DFT results

| compound | space group | system | method | remark | result |
|---|---|---|---|---|---|
| InBi | Immm, no. 71 | - | r2SCAN+rVV10 | - | electrons per atom (filled shells, In 5s) 1.4; band centre from the Fermi level (filled shells, In 5s) -4.87 eV; electrons per atom (filled shells, In 5p) 1.7; electrons per atom (filled shells, Bi 6s) 1.7; band centre from the Fermi level (filled shells, Bi 6s) -10.78 eV; electrons per atom (filled shells, Bi 6p) 3.1 |
| GaAl₂Te₃ | C2/m, no. 12 | - | HSE06 + spin-orbit coupling | - | undoped conductivity over relaxation time (900 K) 7.2e-05 ×10¹⁸ per Ω m s |
| TiAtCl₂ | Amm2, no. 38 | - | r2SCAN+U+rVV10 shifted to the HSE06 gap | - | refractive index at long wavelengths 2.13; electronic permittivity 4.55; refractive index at 589 nm 2.35; birefringence at long wavelengths 0.167; birefringence at 589 nm 0.257; onset of direct absorption at 1 per μm 2.34 eV |
| (100) B₂NP surface | P4̄m2, no. 115 | 10.1 Å film | hybrid DFT (HSE06) | - | calculated smallest direct gap 1.547 eV |
| a-As–Sb–Se (18 at.% As, 27 at.% Sb and 55 at.% Se) | - | - | r2SCAN+rVV10 | a learned potential made the glass; its conductivities tend to be high | Cahill-Pohl minimum thermal conductivity at 300 K 0.27 W/(m K); Cahill-Pohl minimum thermal conductivity at high temperature 0.28 W/(m K); longitudinal speed of sound 2.29 km/s; transverse speed of sound 1.23 km/s |
| cubic Nb₃Pt (110)/trigonal GeO₂ (101̄1) interface | - | - | r2SCAN+rVV10 | - | shortest distance across 2.07 Å |
| BaSrCuGe₂Si | Fmmm, no. 69 | - | DFT (r2SCAN) | - | absorption of a small sphere in water (400 to 700 nm) 12 μm²/μm³; absorption of a small sphere in water (700 to 1350 nm) 5.3 μm²/μm³ |
| Hf₃IrC | Cmcm, no. 63 | - | DFT (r2SCAN) | - | nearest neighbours (Hf–C) 2.29 Å; nearest neighbours (Hf–Ir) 2.72 Å |
| Ba₃SrN₂F₂ | Cm, no. 8 | electron carriers | r2SCAN + spin-orbit coupling | - | Seebeck coefficient at 300 K (doping 1e+18 per cm³) -521 μV/K; Seebeck coefficient at 300 K (doping 1e+19 per cm³) -327 μV/K; Seebeck coefficient at 300 K (doping 1e+20 per cm³) -154 μV/K; Seebeck coefficient at 300 K (doping 1e+21 per cm³) -39 μV/K |
| VTiTaGe₃ | Imm2, no. 44 | at 15 GPa | DFT (r2SCAN) | - | density of states within about 0.2 eV of the Fermi level 0.664 states/eV per atom |
| BaSr₂CaCl₈ | Pmmm, no. 47 | - | r2SCAN+rVV10 shifted to the HSE06 gap | - | onset of direct absorption at 1 per μm 7.12 eV; calculated onset above band gap 0.53 eV; onset of direct absorption at 10 per μm 7.46 eV; direct absorption at 589 nm 0.00 per μm; efficiency of an ideal solar cell 0.5 μm thick by direct absorption 0.0 % |
| Ru2FeSi | Fm-3m | - | DFT (r2SCAN) | - | magnetic moment 1.02 μB per atom |
| Sr8N4F3 | C2/m | - | DFT (r2SCAN) | - | mean Bader basin volume (Sr) 19.9 Å³; mean Bader basin volume (N) 22.4 Å³; mean Bader basin volume (F) 16.2 Å³ |
| Zr₄NiSi | P4/mcc, no. 124 | - | DFT (r2SCAN) | - | states at the Fermi level 0.66 per eV per atom |
| Rb₃NiO₃ | C2/m, no. 12 | - | r2SCAN+U | - | Curie Weiss temperature 18 K |
| clinopyroxene CaZnGe2O6 | C2/c | Zn vacancy | r2SCAN with HSE06 band edges | - | emission width at 300 K (electron capture at charge -1) 0.68 eV |
| (011̄) La₄Cu₆MnS₁₀ surface | P1̄, no. 2 | Cu termination above S, from the bulk band edges | DFT (r2SCAN) | - | surface electron affinity 3.04 eV |
| Cs₃LaSm₂S₆ | C2/m, no. 12 | - | r2SCAN+rVV10 shifted to the HSE06 gap | - | refractive index at long wavelengths 2.17; electronic permittivity 4.69; refractive index at 589 nm 2.27; birefringence at long wavelengths 0.072; birefringence at 589 nm 0.091; Abbe number 14 |
| ZrZn2Si | P4/mmm | - | DFT-PBEsol | - | lowest optical phonon at the zone centre (negative if imaginary) 121.4 cm⁻¹; resistivity from phonons at 300 K (in the basal plane) 8.502 μΩ cm; resistivity from phonons at 300 K (along c) 12.19 μΩ cm; electron-phonon coupling constant λ 0.270; electrons' mean free path at 300 K 14.42 nm |
| (001) Ba₂Si₃O₈ surface | P2₁, no. 4 | O termination above Ba | DFT (r2SCAN) | - | surface energy 1.17 J/m² |
| Rb₂TiIBr₅ | I4mm, no. 107 | - | r2SCAN+rVV10 | - | calculated least direct gap 1.33 eV; calculated band gap with spin-orbit coupling 1.09 eV |
| Ti₂Cr₂AlC₃ MAX phase | - | - | DFT (r2SCAN) | - | magnetic moment 0.00 μB per atom |
| RbNaHg4 | P6/mmm | - | DFT (r2SCAN) | - | interband ε2 (3 eV) 11; interband ε2 (5 eV) 2.9 |
| Co₂OF₃ | C2/m, no. 12 | - | r2SCAN+U | - | volume 11.0 Å³ per atom |
| ZrVFe | Imma, no. 74 | - | DFT (r2SCAN) | - | log moment slope with log volume 2.57; hydrostatic bulk modulus 121 GPa |
| Tl2BaSe2 | R-3m | - | DFT (r2SCAN) | - | density 6.70 g/cm³; energy above competing phases 71 meV/atom; cohesive energy 3.41 eV/atom |
| Ba₇Sb₄O | C2/m, no. 12 | - | r2SCAN+rVV10 | - | formation energy -1.49 eV per atom |
| Y₂AsSe | R3̄m, no. 166 | - | DFT (r2SCAN) | - | states at the Fermi level per eV per atom of its element (Y 4d) 0.57; states at the Fermi level per eV per atom of its element (As 4s) 0.004; states at the Fermi level per eV per atom of its element (As 4p) 0.070; states at the Fermi level per eV per atom of its element (Se 4p) 0.075 |
| Li₄Ga₃Si₃O₁₂Cl sodalite | - | at 600 K | DFT (r2SCAN) | - | frequency below which heat is carried in 100 nm grains (50%) 60 cm-1; frequency below which heat is carried in 100 nm grains (90%) 101 cm-1 |
| NiAl₂ | Fm3̄m, no. 225 | on the lattice of NiSi2 | DFT-PBEsol | without LO-TO splitting | highest zone-center phonon 391 cm⁻¹ |
| GaGeTe on In2Se3-oct | - | - | r2SCAN+rVV10 with HSE06 band edges | unreliable, as it has next to no gap; this method failed a lab check: barrier for holes | hole barrier from the lower sheet into the upper -1.011 eV |
| Ga(NH₃)₃F₃ | P2₁/c, no. 14 | - | r2SCAN+rVV10 | - | nearest neighbours (N–H) 1.02 Å; nearest neighbours (H–F) 1.82 Å; nearest neighbours (Ga–F) 1.90 Å |